Simulation summary

[r2SCAN + SOC] WMnP2 (P63/mmc): magnetocrystalline anisotropy energy per unit volume = 4.93 MJ/m³, magnetocrystalline anisotropy energy = 1.7 meV per magnetic atom
[r2SCAN + SOC] Fe3GaN (Cmcm): magnetocrystalline anisotropy energy per unit volume = 0.92 MJ/m³, magnetocrystalline anisotropy energy = 0.11 meV per magnetic atom, magnetocrystalline anisotropy field μ₀H_A = 4.5 T, dimensionless magnetic hardness (κ) = 2.08, BH_max limit = 53 kJ/m³, magnetization due to electron spin = 0.52 T
[r2SCAN + SOC] francium cobalt oxide (FrCo3O6) (#12): magnetocrystalline anisotropy energy per unit volume = 0.23 MJ/m³, magnetocrystalline anisotropy energy = 0.11 meV per magnetic atom
[r2SCAN + SOC] C10H8Cl2MnN2 (Pban): magnetocrystalline anisotropy energy per unit volume = 0.055 MJ/m³, magnetocrystalline anisotropy energy = 0.086 meV per magnetic atom
[r2SCAN + SOC] silver chromium hafnium sulfide (AgCrHfS4) (#74): magnetocrystalline anisotropy energy per unit volume = 0.036 MJ/m³
[r2SCAN + SOC] Fe3PdAs8 (P2/m): magnetocrystalline anisotropy energy per unit volume = 0.088 MJ/m³, magnetocrystalline anisotropy energy = 0.035 meV per magnetic atom
[r2SCAN + SOC] ZrCo3Ga2 intermetallic (#164): magnetocrystalline anisotropy energy per unit volume = 0.084 MJ/m³, magnetocrystalline anisotropy energy = 0.014 meV per magnetic atom
[r2SCAN + SOC] chromium titanium selenide (Cr2TiSe6) (#12): magnetocrystalline anisotropy energy per unit volume = 0.11 MJ/m³, magnetocrystalline anisotropy energy = 0.067 meV per magnetic atom, magnetization due to electron spin = 0.29 T
[r2SCAN + SOC] Zr2FeIr9 intermetallic (#123): magnetocrystalline anisotropy energy per unit volume = -3.25 MJ/m³, magnetocrystalline anisotropy energy = -3.6 meV per magnetic atom, magnetization due to electron spin = 0.20 T
[r2SCAN + SOC] BaCo(AsO4)2 (#148): magnetocrystalline anisotropy energy per unit volume = 0.0089 MJ/m³, magnetocrystalline anisotropy energy = 0.0087 meV per magnetic atom
[r2SCAN + SOC] magnesium cobalt phosphide (Mg2Co2P) (#127): magnetocrystalline anisotropy energy per unit volume = -0.46 MJ/m³, magnetocrystalline anisotropy energy = -0.099 meV per magnetic atom
[r2SCAN + SOC] orthorhombic manganese germanium nitride: magnetocrystalline anisotropy energy per unit volume = 0.056 MJ/m³, magnetocrystalline anisotropy energy = 0.017 meV per magnetic atom